DFT results

With r²SCAN+U, we obtain for orthorhombic Ba₂La₄CuPtO₁₀ (Cmmm, #65) (remark: the magnetic order is undecided) a maximum local magnetic moment of 0.63 μB, a magnetization of 0.04 T and an energy of the lowest non-ferromagnetic order relative to the ferromagnetic state of 0.0 meV per magnetic atom.

Calculations on TiCo5Bi (P63mc) with r2SCAN yield a maximum local magnetic moment of 1.88 μB, a magnetization of 0.85 T and an absolute value of the spin polarization at EF of 52 %.

With r2SCAN, we obtain for hexagonal U₂PdGa₃ (P6/mmm, #191) a maximum local magnetic moment of 2.58 μB, a magnetization of 0.25 T and an absolute value of the spin polarization at EF of 34 %.

Calculations on C14 HfFe₂ with r2SCAN yield a maximum local magnetic moment of 2.56 μB, a magnetization of 0.98 T, an absolute value of the spin polarization at EF of 15 % and an energy of the lowest non-ferromagnetic order relative to the ferromagnetic state of 141 meV per magnetic atom. As measured, HfFe2 (MgCu2 type, Fd-3m) has a saturation moment per atom of 0.973 μB.

Calculations on Ti3NbO8 (P2/m) with r2SCAN (remark: the magnetic order is undecided) yield a maximum local magnetic moment of 0.11 μB, a magnetization of 0.05 T, an absolute value of the spin polarization at EF of 64 % and an energy of the lowest non-ferromagnetic order relative to the ferromagnetic state of 2 meV per magnetic atom.

With r2SCAN, we obtain for rhombohedral TiVN₂ (R-3m, #166) a maximum local magnetic moment of 1.40 μB, a magnetization of 0.00 T, an absolute value of the spin polarization at EF of 0.00 % and an energy of the lowest non-ferromagnetic order relative to the ferromagnetic state of -197 meV per magnetic atom.

Calculations on tetragonal Ti₅GeSi₂ (I4/mcm, #140) with r2SCAN yield a maximum local magnetic moment of 0.44 μB, a magnetization of 0.00 T, an absolute value of the spin polarization at EF of 0.00 % and an energy of the lowest non-ferromagnetic order relative to the ferromagnetic state of -17 meV per magnetic atom.

Calculations on CuCr5S8 (F-43m) with r2SCAN yield a maximum local magnetic moment of 3.05 μB, a magnetization of 0.71 T, an absolute value of the spin polarization at EF of 100 % and an energy of the lowest non-ferromagnetic order relative to the ferromagnetic state of 30 meV per magnetic atom.

Calculations on ScHfN (P3m1) with r2SCAN (remark: the magnetic order is undecided) yield a maximum local magnetic moment of 0.11 μB, a magnetization of 0.08 T and an absolute value of the spin polarization at EF of 55 %.

Calculations on cubic Mn₄GaSe₄S₄ (F-43m, #216) with r²SCAN+rVV10 yield a maximum local magnetic moment of 3.73 μB, a magnetization of 0.68 T, an absolute value of the spin polarization at EF of 91 % and an energy of the lowest non-ferromagnetic order relative to the ferromagnetic state of 51 meV per magnetic atom.

Calculations on monoclinic Sr₁₁CaGdBi₁₁Cu₁₂S₃₆ (Pm, #6) with r2SCAN (remark: the magnetic order is undecided) yield a maximum local magnetic moment of 6.95 μB, a magnetization of 0.05 T and an energy of the lowest non-ferromagnetic order relative to the ferromagnetic state of 0.0 meV per magnetic atom.

With r²SCAN+U, we obtain for monoclinic Ni₃ZrO₅ (P2₁/c, #14) a maximum local magnetic moment of 1.66 μB, a magnetization of 0.00 T and an energy of the lowest non-ferromagnetic order relative to the ferromagnetic state of -91 meV per magnetic atom.

With r2SCAN, we obtain for monoclinic Ca₂BiMnO₆ (P2₁/c, #14) a maximum local magnetic moment of 2.50 μB, a magnetization of 0.00 T and an energy of the lowest non-ferromagnetic order relative to the ferromagnetic state of -12 meV per magnetic atom.

Calculations on tetragonal K₂SrTc₂O₅F₂ (P4/nmm, #129) with r2SCAN yield a maximum local magnetic moment of 1.43 μB, a magnetization of 0.00 T and an energy of the lowest non-ferromagnetic order relative to the ferromagnetic state of -360 meV per magnetic atom.

Calculations on monoclinic CuFeInO₄ (P2/m, #10) with HSE06+D3 yield a maximum local magnetic moment of 3.83 μB, a magnetization of 0.00 T and an energy of the lowest non-ferromagnetic order relative to the ferromagnetic state of -55 meV per magnetic atom.

With r2SCAN, we obtain for cubic Ti₆MnAs (Pm-3, #200) a maximum local magnetic moment of 3.34 μB, a magnetization of 0.11 T, an absolute value of the spin polarization at EF of 3 % and an energy of the lowest non-ferromagnetic order relative to the ferromagnetic state of 60 meV per magnetic atom.